Computed values

Q: What does VASP (PBEsol with hybrid band edges) give for Cd-doped (10^16.7 cm⁻³) InSe alloyed with 40% GaSe and grown at 650 °C with an anion share of 1 (remark: in holes, at the solubility limit)?
A: The log10 of the doping limit per cm³ is 16.32.

Q: What does r²SCAN give for tetragonal LaC (I4/mmm, no. 139)?
A: The density is 6.12 g/cm³, the cohesive energy is 5.53 eV/atom and the states at Fermi level is 0.671 per eV per atom.

Q: What does r²SCAN give for cubic RhCoMnSi (F-43m, no. 216)?
A: The density is 8.35 g/cm³, the energy above competing phases is 21 meV/atom, the cohesive energy is 5.11 eV/atom and the states at Fermi level is 0.23 per eV per atom.

Q: What does r2SCAN+rVV10 give for hexagonal CrLiO3F (P63mc, no. 186)?
A: The net magnetic moment is 0.00 μB/atom.